Calculated properties

r²SCAN run on TiMnC (P-62m) finished: plasma frequency = 2.37 eV, RMS Fermi velocity = 2.80 ×10⁵ m/s, resistivity–mean free path product (ρλ) = 25.1 ×10⁻¹⁶ Ω m², ωp,min = 1.73 eV, maximum Drude plasma frequency = 3.30 eV, product of resistivity and electron mean free path along the most favourable axis = 12.2 ×10⁻¹⁶ Ω m²
r²SCAN run on La3YRh8 (R3m) finished: plasma frequency = 3.45 eV, RMS Fermi velocity = 4.38 ×10⁵ m/s, resistivity–mean free path product (ρλ) = 18.6 ×10⁻¹⁶ Ω m², ωp,min = 3.25 eV, maximum Drude plasma frequency = 3.54 eV, product of resistivity and electron mean free path along the most favourable axis = 17.7 ×10⁻¹⁶ Ω m²
r²SCAN run on Y2Co (Pnma) finished: plasma frequency = 2.22 eV, RMS Fermi velocity = 2.03 ×10⁵ m/s, resistivity–mean free path product (ρλ) = 21.8 ×10⁻¹⁶ Ω m², ωp,min = 1.52 eV, maximum Drude plasma frequency = 3.02 eV, product of resistivity and electron mean free path along the most favourable axis = 12.8 ×10⁻¹⁶ Ω m²
r²SCAN run on Sc3Ni2Si4 (Pnma) finished: plasma frequency = 2.04 eV, RMS Fermi velocity = 2.52 ×10⁵ m/s, resistivity–mean free path product (ρλ) = 32.4 ×10⁻¹⁶ Ω m², ωp,min = 1.70 eV, maximum Drude plasma frequency = 2.53 eV, product of resistivity and electron mean free path along the most favourable axis = 21.7 ×10⁻¹⁶ Ω m²
r2SCAN+rVV10 run on BaCoGa (P4/nmm) finished: plasma frequency = 2.04 eV, RMS Fermi velocity = 2.84 ×10⁵ m/s, resistivity–mean free path product (ρλ) = 35.7 ×10⁻¹⁶ Ω m², ωp,min = 1.58 eV, maximum Drude plasma frequency = 2.24 eV, product of resistivity and electron mean free path along the most favourable axis = 31.2 ×10⁻¹⁶ Ω m²
r2SCAN+rVV10 run on EuBi2 (Cmcm) finished: plasma frequency = 4.17 eV, RMS Fermi velocity = 6.82 ×10⁵ m/s, resistivity–mean free path product (ρλ) = 22.2 ×10⁻¹⁶ Ω m², ωp,min = 1.36 eV, maximum Drude plasma frequency = 5.18 eV, product of resistivity and electron mean free path along the most favourable axis = 13.7 ×10⁻¹⁶ Ω m²
r²SCAN run on NbCoAu (Cmcm) finished: plasma frequency = 2.48 eV, RMS Fermi velocity = 2.53 ×10⁵ m/s, resistivity–mean free path product (ρλ) = 22.9 ×10⁻¹⁶ Ω m², ωp,min = 1.93 eV, maximum Drude plasma frequency = 2.85 eV, product of resistivity and electron mean free path along the most favourable axis = 18.4 ×10⁻¹⁶ Ω m²
r²SCAN run on Y5Ag2Ga2 (Cmce) finished: plasma frequency = 2.11 eV, RMS Fermi velocity = 2.44 ×10⁵ m/s, resistivity–mean free path product (ρλ) = 30.6 ×10⁻¹⁶ Ω m², ωp,min = 1.63 eV, maximum Drude plasma frequency = 2.40 eV, product of resistivity and electron mean free path along the most favourable axis = 24.2 ×10⁻¹⁶ Ω m²
r²SCAN run on Ta3V3Rh2 (Pmm2) finished: plasma frequency = 3.45 eV, RMS Fermi velocity = 3.72 ×10⁵ m/s, resistivity–mean free path product (ρλ) = 16.1 ×10⁻¹⁶ Ω m², ωp,min = 3.37 eV, maximum Drude plasma frequency = 3.52 eV, product of resistivity and electron mean free path along the most favourable axis = 15.3 ×10⁻¹⁶ Ω m²
r²SCAN run on TaRhCu (Ama2) finished: plasma frequency = 2.69 eV, RMS Fermi velocity = 3.16 ×10⁵ m/s, resistivity–mean free path product (ρλ) = 26.1 ×10⁻¹⁶ Ω m², ωp,min = 2.44 eV, maximum Drude plasma frequency = 2.87 eV, product of resistivity and electron mean free path along the most favourable axis = 23.7 ×10⁻¹⁶ Ω m²
r²SCAN run on Ba3Pd8Bi (R3m) finished: plasma frequency = 1.97 eV, RMS Fermi velocity = 2.30 ×10⁵ m/s, resistivity–mean free path product (ρλ) = 32.5 ×10⁻¹⁶ Ω m², ωp,min = 1.14 eV, maximum Drude plasma frequency = 2.28 eV, product of resistivity and electron mean free path along the most favourable axis = 25.3 ×10⁻¹⁶ Ω m²
r²SCAN run on Sr2Ga3Al4Sn (P-4m2) finished: plasma frequency = 4.56 eV, RMS Fermi velocity = 9.03 ×10⁵ m/s, resistivity–mean free path product (ρλ) = 24.4 ×10⁻¹⁶ Ω m², ωp,min = 1.67 eV, maximum Drude plasma frequency = 5.46 eV, product of resistivity and electron mean free path along the most favourable axis = 17.6 ×10⁻¹⁶ Ω m²
r²SCAN run on Ba3Ag2Ga4 (C2/m) finished: plasma frequency = 2.59 eV, RMS Fermi velocity = 3.89 ×10⁵ m/s, resistivity–mean free path product (ρλ) = 31.9 ×10⁻¹⁶ Ω m², ωp,min = 1.13 eV, maximum Drude plasma frequency = 3.56 eV, product of resistivity and electron mean free path along the most favourable axis = 17.9 ×10⁻¹⁶ Ω m²
r²SCAN run on Ti5Ru4Ir (P4/mmm) finished: plasma frequency = 3.91 eV, RMS Fermi velocity = 4.98 ×10⁵ m/s, resistivity–mean free path product (ρλ) = 16.8 ×10⁻¹⁶ Ω m², ωp,min = 3.56 eV, maximum Drude plasma frequency = 4.07 eV, product of resistivity and electron mean free path along the most favourable axis = 15.2 ×10⁻¹⁶ Ω m²
r²SCAN run on Zr2BeAs (P2_1/m) finished: plasma frequency = 3.76 eV, RMS Fermi velocity = 4.46 ×10⁵ m/s, resistivity–mean free path product (ρλ) = 16.4 ×10⁻¹⁶ Ω m², ωp,min = 2.65 eV, maximum Drude plasma frequency = 4.94 eV, product of resistivity and electron mean free path along the most favourable axis = 9.94 ×10⁻¹⁶ Ω m²
r²SCAN run on Ti4MnPd15 (P4/mmm) finished: plasma frequency = 3.05 eV, RMS Fermi velocity = 4.96 ×10⁵ m/s, resistivity–mean free path product (ρλ) = 29.3 ×10⁻¹⁶ Ω m², ωp,min = 2.37 eV, maximum Drude plasma frequency = 3.34 eV, product of resistivity and electron mean free path along the most favourable axis = 24.5 ×10⁻¹⁶ Ω m²
r²SCAN run on La2Rh4SnGe3 (P-4m2) finished: plasma frequency = 4.02 eV, RMS Fermi velocity = 4.62 ×10⁵ m/s, resistivity–mean free path product (ρλ) = 14.8 ×10⁻¹⁶ Ω m², ωp,min = 2.62 eV, maximum Drude plasma frequency = 4.57 eV, product of resistivity and electron mean free path along the most favourable axis = 11.5 ×10⁻¹⁶ Ω m²
r²SCAN run on Mg6RhAu5 (Cmmm) finished: plasma frequency = 7.03 eV, RMS Fermi velocity = 10.1 ×10⁵ m/s, resistivity–mean free path product (ρλ) = 10.4 ×10⁻¹⁶ Ω m², ωp,min = 6.64 eV, maximum Drude plasma frequency = 7.34 eV, product of resistivity and electron mean free path along the most favourable axis = 9.76 ×10⁻¹⁶ Ω m²
r²SCAN run on Fr3Os2O8 (R-3m) finished: plasma frequency = 0.41 eV, RMS Fermi velocity = 0.44 ×10⁵ m/s, resistivity–mean free path product (ρλ) = 142 ×10⁻¹⁶ Ω m², ωp,min = 0.40 eV, maximum Drude plasma frequency = 0.41 eV, product of resistivity and electron mean free path along the most favourable axis = 142 ×10⁻¹⁶ Ω m²
r²SCAN run on CaPdAg (Imma) finished: plasma frequency = 4.83 eV, RMS Fermi velocity = 7.69 ×10⁵ m/s, resistivity–mean free path product (ρλ) = 16.8 ×10⁻¹⁶ Ω m², ωp,min = 4.48 eV, maximum Drude plasma frequency = 5.19 eV, product of resistivity and electron mean free path along the most favourable axis = 15.3 ×10⁻¹⁶ Ω m²
r²SCAN run on Cu2AlS3 (Cc) finished: plasma frequency = 2.43 eV, RMS Fermi velocity = 2.72 ×10⁵ m/s, resistivity–mean free path product (ρλ) = 24.0 ×10⁻¹⁶ Ω m², ωp,min = 2.07 eV, maximum Drude plasma frequency = 2.88 eV, product of resistivity and electron mean free path along the most favourable axis = 16.8 ×10⁻¹⁶ Ω m²
r2SCAN+rVV10 run on BiP (C2/m) finished: plasma frequency = 5.62 eV, RMS Fermi velocity = 10.5 ×10⁵ m/s, resistivity–mean free path product (ρλ) = 17.4 ×10⁻¹⁶ Ω m², ωp,min = 3.60 eV, maximum Drude plasma frequency = 6.92 eV, product of resistivity and electron mean free path along the most favourable axis = 13.2 ×10⁻¹⁶ Ω m²
r²SCAN run on Ni5CuZn3 (P-62m) finished: plasma frequency = 5.22 eV, RMS Fermi velocity = 4.33 ×10⁵ m/s, resistivity–mean free path product (ρλ) = 8.55 ×10⁻¹⁶ Ω m², ωp,min = 4.89 eV, maximum Drude plasma frequency = 5.83 eV, product of resistivity and electron mean free path along the most favourable axis = 6.37 ×10⁻¹⁶ Ω m²
r²SCAN run on Sc2Sn (Pnma) finished: plasma frequency = 1.81 eV, RMS Fermi velocity = 2.00 ×10⁵ m/s, resistivity–mean free path product (ρλ) = 33.0 ×10⁻¹⁶ Ω m², ωp,min = 1.22 eV, maximum Drude plasma frequency = 2.14 eV, product of resistivity and electron mean free path along the most favourable axis = 24.6 ×10⁻¹⁶ Ω m²
r²SCAN run on Au4In3Ga4 (Immm) finished: plasma frequency = 6.23 eV, RMS Fermi velocity = 9.54 ×10⁵ m/s, resistivity–mean free path product (ρλ) = 12.8 ×10⁻¹⁶ Ω m², ωp,min = 5.40 eV, maximum Drude plasma frequency = 6.78 eV, product of resistivity and electron mean free path along the most favourable axis = 11.0 ×10⁻¹⁶ Ω m²
r²SCAN run on BaAg3As2 (C2/m) finished: plasma frequency = 2.20 eV, RMS Fermi velocity = 4.36 ×10⁵ m/s, resistivity–mean free path product (ρλ) = 49.1 ×10⁻¹⁶ Ω m², ωp,min = 1.18 eV, maximum Drude plasma frequency = 2.76 eV, product of resistivity and electron mean free path along the most favourable axis = 34.0 ×10⁻¹⁶ Ω m²
r²SCAN run on MgHfPt6 (P4/mmm) finished: plasma frequency = 4.46 eV, RMS Fermi velocity = 4.19 ×10⁵ m/s, resistivity–mean free path product (ρλ) = 11.7 ×10⁻¹⁶ Ω m², ωp,min = 3.97 eV, maximum Drude plasma frequency = 4.69 eV, product of resistivity and electron mean free path along the most favourable axis = 10.8 ×10⁻¹⁶ Ω m²
r²SCAN run on GaHf4S8 (F-43m) finished: plasma frequency = 2.89 eV, RMS Fermi velocity = 4.11 ×10⁵ m/s, resistivity–mean free path product (ρλ) = 25.8 ×10⁻¹⁶ Ω m²
r²SCAN run on Cu5Au7 (C2/m) finished: plasma frequency = 7.22 eV, RMS Fermi velocity = 10.6 ×10⁵ m/s, resistivity–mean free path product (ρλ) = 10.3 ×10⁻¹⁶ Ω m², ωp,min = 7.00 eV, maximum Drude plasma frequency = 7.38 eV, product of resistivity and electron mean free path along the most favourable axis = 9.43 ×10⁻¹⁶ Ω m²
r²SCAN run on Ba3Ir4In4 (I-43m) finished: plasma frequency = 2.59 eV, RMS Fermi velocity = 2.68 ×10⁵ m/s, resistivity–mean free path product (ρλ) = 22.1 ×10⁻¹⁶ Ω m²
r²SCAN run on LiEuCo4P4 (P4/mmm) finished: plasma frequency = 3.58 eV, RMS Fermi velocity = 3.35 ×10⁵ m/s, resistivity–mean free path product (ρλ) = 14.1 ×10⁻¹⁶ Ω m², ωp,min = 3.05 eV, maximum Drude plasma frequency = 3.81 eV, product of resistivity and electron mean free path along the most favourable axis = 12.3 ×10⁻¹⁶ Ω m²
r²SCAN run on Sc2Co3Si (P6_3/mmc) finished: plasma frequency = 2.14 eV, RMS Fermi velocity = 1.84 ×10⁵ m/s, resistivity–mean free path product (ρλ) = 21.9 ×10⁻¹⁶ Ω m², ωp,min = 1.59 eV, maximum Drude plasma frequency = 2.94 eV, product of resistivity and electron mean free path along the most favourable axis = 11.8 ×10⁻¹⁶ Ω m²